Simulation summary

| compound | space group | method | calculated electronic band gap [eV] |
|---|---|---|---|
| tetragonal platinum ruthenium nickel silicide PtRuNi2Si2 | P4mm | rev-vdW-DF2+SOC | 0.0 |